| Compound | Symmetry | Case | Method | Remark | Result |
|---|---|---|---|---|---|
| 4H-SiC | P63mc | Cl-on-C substitution adjacent to a vanadium-on-Si substitution | r2SCAN | - | complex binding energy (Cl_C[3+] + V_Si[0] -> (Cl_C-V_Si)[3+], energy cost of separating the pair) 1.20 eV; complex binding energy (Cl_C[2+] + V_Si[0] -> (Cl_C-V_Si)[2+], energy cost of separating the pair) 2.11 eV; complex binding energy (Cl_C[2+] + V_Si[-] -> (Cl_C-V_Si)[+], energy cost of separating the pair) 2.10 eV; complex binding energy (Cl_C[+] + V_Si[-] -> (Cl_C-V_Si)[0], energy cost of separating the pair) 1.62 eV; complex binding energy (Cl_C[0] + V_Si[-] -> (Cl_C-V_Si)[-], energy cost of separating the pair) 1.22 eV |
| α-Al2O3 | - | Si_Al–Ti_Al complex | HSE06 | some electrons of Si_Al(-3) may be the host's own | complex binding energy (Si_Al[3-] + Ti_Al[-] -> (Si_Al-Ti_Al)[4-], energy cost of separating the pair) -0.25 eV |
| m-ZrO2 | - | Cl_O–Mg_Zr complex | HSE06 | the host may rearrange around Cl_O(+3) | complex binding energy (Cl_O[3+] + Mg_Zr[0] -> (Cl_O-Mg_Zr)[3+], energy cost of separating the pair) 1.56 eV |
| cubic Y2O3 | Ia-3 | vacancy of Y next to interstitial H | r2SCAN | the host may rearrange around v_Y–H_i(+1) | complex binding energy (Va_Y[0] + H_i[+] -> (Va_Y-H_i)[+], energy cost of separating the pair) 1.19 eV |
| wurtzite AlN | P63mc | B on Al's site next to Be on Al's site | PBE0 | - | complex binding energy (B_Al[0] + Be_Al[0] -> (B_Al-Be_Al)[0], energy cost of separating the pair) 0.50 eV; complex binding energy (B_Al[0] + Be_Al[-] -> (B_Al-Be_Al)[-], energy cost of separating the pair) 0.00 eV |
| monoclinic HfO2 | P21/c | F_O–S_O complex | r2SCAN | F_O–S_O(+5) may not be converged; a level of F_O–S_O may be missing | complex binding energy (F_O[+] + S_O[4+] -> (F_O-S_O)[5+], energy cost of separating the pair) -0.57 eV |
| bixbyite In2O3 | Ia-3 | Hf_In–Si_In complex | HSE06 | - | complex binding energy (Hf_In[+] + Si_In[+] -> (Hf_In-Si_In)[2+], energy cost of separating the pair) -0.07 eV |
| C | Fd-3m | Al on C's site next to interstitial C | HSE06 | Al_C–C_i(+2) has rearranged away from the named sites | complex binding energy (Al_C[+] + C_i[+] -> (Al_C-C_i)[2+], energy cost of separating the pair) 4.26 eV |
| zinc-blende GaAs | F-43m | In on Ga's site next to interstitial H | HSE06 | - | complex binding energy (Fermi level at the valence band maximum, energy cost of separating the pair) -0.03 eV; complex binding energy (Fermi level in the middle of the gap, energy cost of separating the pair) -0.03 eV; complex binding energy (Fermi level at the conduction band minimum, energy cost of separating the pair) 0.02 eV; complex binding energy (neutral defects, energy cost of separating the pair) 0.03 eV |
| Si-I | - | H_i–N_i complex | HSE06 | - | complex binding energy (Fermi level at the valence band maximum, energy cost of separating the pair) 1.38 eV; complex binding energy (Fermi level in the middle of the gap, energy cost of separating the pair) 2.45 eV; complex binding energy (Fermi level at the conduction band minimum, energy cost of separating the pair) 2.05 eV; complex binding energy (neutral defects, energy cost of separating the pair) 2.83 eV |
| zincblende Si0.5Ge0.5 | F-43m | B_Si–F_i complex, an ordered alloy | HSE06 | B_Si–F_i can rearrange into a lower defect; B_Si(-1) can rearrange into a lower defect; F_i can rearrange into a lower defect | complex binding energy (Fermi level at the conduction band minimum, energy cost of separating the pair) -0.52 eV |
| beta-Ga2O3 | - | C_O–Va_O complex | r2SCAN | - | complex binding energy (C_O[0] + Va_O[2+] -> (C_O-Va_O)[2+], energy cost of separating the pair) 0.58 eV; complex binding energy (C_O[0] + Va_O[0] -> (C_O-Va_O)[0], energy cost of separating the pair) 0.43 eV; complex binding energy (C_O[2-] + Va_O[0] -> (C_O-Va_O)[2-], energy cost of separating the pair) 0.67 eV |
| hexagonal BN | - | B_N–N_B complex | r2SCAN | - | complex binding energy (B_N[0] + N_B[+] -> (B_N-N_B)[+], energy cost of separating the pair) 5.10 eV; complex binding energy (B_N[0] + N_B[0] -> (B_N-N_B)[0], energy cost of separating the pair) 6.87 eV; complex binding energy (B_N[2-] + N_B[0] -> (B_N-N_B)[2-], energy cost of separating the pair) 8.84 eV |
| beta-Si3N4 | P63/m | vacancy of Si next to interstitial O | r2SCAN | v_Si–O_i(-1) can rearrange into a lower defect; v_Si–O_i can rearrange into a lower defect; v_Si can rearrange into a lower defect | complex binding energy (Va_Si[-] + O_i[0] -> (Va_Si-O_i)[-], energy cost of separating the pair) 2.21 eV |
| 2H-WS2 | P63/mmc | Cl on S's site next to N on S's site | HSE06 | - | complex binding energy (Cl_S[+] + N_S[-] -> (Cl_S-N_S)[0], energy cost of separating the pair) 0.78 eV |
| alpha-quartz SiO2 | P3221 | vacancy of O next to interstitial H | HSE06 | - | complex binding energy (Fermi level in the middle of the gap, energy cost of separating the pair) 0.82 eV; complex binding energy (Fermi level at the conduction band minimum, energy cost of separating the pair) 0.66 eV; complex binding energy (neutral defects, energy cost of separating the pair) 1.21 eV |
| α-quartz GeO2 | - | Va_O–Va_O complex | r2SCAN | v_O–v_O(+2) may not be converged | complex binding energy (Va_O[0] + Va_O[2+] -> (Va_O-Va_O)[2+], energy cost of separating the pair) 0.54 eV |
| ZnGaInO4 | P2/m | Zn_Ga–Va_In complex, an ordered alloy | HSE06 | Zn_Ga–v_In(0) can rearrange into a lower defect; the host may rearrange around Zn_Ga–v_In(0); Zn_Ga–v_In can rearrange into a lower defect; the host may rearrange around v_In(0) | complex binding energy (neutral defects, energy cost of separating the pair) 0.70 eV |
| 2H-MoS2 | - | F_S–Se_S complex | HSE06 | F_S–Se_S(-1) has its parts in two layers | complex binding energy (F_S[-] + Se_S[0] -> (F_S-Se_S)[-], energy cost of separating the pair) 0.04 eV |
| wurtzite GaN | - | Li_Ga–F_i complex | HSE06 | Li_Ga–F_i(0) can rearrange into a lower defect; Li_Ga–F_i can rearrange into a lower defect; F_i can rearrange into a lower defect | complex binding energy (Li_Ga[-] + F_i[+] -> (Li_Ga-F_i)[0], energy cost of separating the pair) 2.38 eV |
| cubic Sc2O3 | Ia-3 | F_O–N_O complex | r2SCAN | the host may rearrange around F_O–N_O(+5) | complex binding energy (F_O[+] + N_O[4+] -> (F_O-N_O)[5+], energy cost of separating the pair) -1.00 eV |
| zincblende BAs | - | As_B–Si_B complex | r2SCAN | - | complex binding energy (As_B[2+] + Si_B[+] -> (As_B-Si_B)[3+], energy cost of separating the pair) -0.88 eV; complex binding energy (As_B[+] + Si_B[+] -> (As_B-Si_B)[2+], energy cost of separating the pair) -0.48 eV; complex binding energy (As_B[0] + Si_B[+] -> (As_B-Si_B)[+], energy cost of separating the pair) -0.09 eV |
| Ge-I | - | Sb_Ge–Si_Ge complex | r2SCAN | - | complex binding energy (Sb_Ge[+] + Si_Ge[0] -> (Sb_Ge-Si_Ge)[+], energy cost of separating the pair) -0.01 eV |
| sinoite (Si2N2O) | - | F_O–O_N complex | HSE06 | - | complex binding energy (Fermi level at the valence band maximum, energy cost of separating the pair) -0.60 eV; complex binding energy (Fermi level in the middle of the gap, energy cost of separating the pair) 0.83 eV |